First-principles data

compound	symmetry	method	result
vacancy-ordered double perovskite Rb2SeBr6	Fm-3m	MACE-MPA-0 (machine-learned potential)	unit cell volume 1293 Å³; number of atoms in the cell 36
PtAuNi₂Si₂ (platinum gold nickel silicide)	No. 156	DFT-PBE	unit cell volume (Z = 1) 85.45 Å³
Ag₃RhF₆ (silver rhodium fluoride)	No. 12	DFT-r2SCAN	unit cell volume (Z = 2) 275.8 Å³
rhombohedral elemental antimony	No. 166	DFT-PBE	unit cell volume (hexagonal axes) 191.6 Å³; number of atoms in the cell 6
Be₂BaSiAs	No. 107	DFT-PBE	unit cell volume 195.3 Å³; number of formula units Z 2
Ba₃ZrHf₂O₉ (barium zirconium hafnium oxide)	No. 65	DFT-PBE	unit cell volume (Z = 2) 448.6 Å³
Sb₂Se₂S	No. 12	DFT (LDA)	unit cell volume (10 atoms) 247.1 Å³; volume per atom 24.71 Å³
Na₂HfF₆ (sodium hexafluorohafnate(IV))	No. 162	DFT-r2SCAN	unit cell volume 123.3 Å³; number of formula units Z 1
intermetallic Hf₅Al	No. 189	rMS-RPBEl	unit cell volume (6 atoms) 125.9 Å³
Pd3PtSn4	Pm	DFT-PBEsol	unit cell volume 152.3 Å³; number of formula units Z 1
Ge₂Si₃	No. 8	vdW-DF2	unit cell volume 459.5 Å³; number of formula units Z 4
Cs₄CdIn₂Si₂₀ (cesium cadmium indium silicide)	No. 131	DFT-HSE06	unit cell volume (54 atoms) 1228 Å³